Simulation summary

At the HSE06 level, the complex formed by In on the Hf site and Al on the Hf site in monoclinic HfO₂ (space group P2₁/c) shows a metastable (−1/−2) charge transition level above the VBM of 1.26 eV and a metastable (−1/−2) charge transition level below the CBM of 4.43 eV.

According to HSE06, B on Si's site next to interstitial H in Si2N2O (space group Cmc21) has a metastable (0/−1) charge transition level above the VBM of 5.94 eV and a metastable (0/−1) charge transition level below the CBM of 0.67 eV.

According to HSE06, the complex formed by a native O interstitial and C on the Al site in alpha-Al₂O₃ has a metastable (−2/−3) charge transition level above the VBM of 4.74 eV, a metastable (−2/−3) charge transition level below the CBM of 3.36 eV, a metastable (−3/−4) charge transition level above the VBM of 7.59 eV and a metastable (−3/−4) charge transition level below the CBM of 0.51 eV.

At the r²SCAN level, N on Te's site next to N on Te's site in ZnTe (space group F-43m) (remark: the host may rearrange around N_Te–N_Te(+2)) shows a metastable (+2/+1) charge transition level above the VBM of 1.14 eV.

According to r²SCAN, C on the O site in monoclinic O₂Zr (space group P2₁/c) has a metastable (+3/+2) charge transition level above the VBM of 2.27 eV, a metastable (+2/+1) charge transition level above the VBM of 2.08 eV, a metastable (+1/0) charge transition level above the VBM of 2.45 eV, a metastable (0/−1) charge transition level above the VBM of 2.12 eV and a metastable (−1/−2) charge transition level above the VBM of 2.10 eV.

At the HSE06 level, Sr on La's site next to a vacancy of La in hexagonal La2O3 (space group P-3m1) (remark: the host may rearrange around Sr_La–v_La(0)) shows a metastable (0/−1) charge transition level above the VBM of 1.34 eV and a metastable (0/−1) charge transition level below the CBM of 3.96 eV.

At the r²SCAN level, the complex formed by P on the Si site and Ge on the Si site in beta-N₄Si₃ shows a metastable (+1/0) charge transition level above the VBM of 3.89 eV, a metastable (0/−1) charge transition level above the VBM of 2.68 eV and a metastable (−1/−2) charge transition level above the VBM of 4.65 eV.

According to HSE06, a titanium–oxygen divacancy in rutile O₂Ti (remark: sensitive to the host's soft mode) has a metastable (−1/−2) charge transition level above the VBM of 0.41 eV and a metastable (−1/−2) charge transition level below the CBM of 2.97 eV.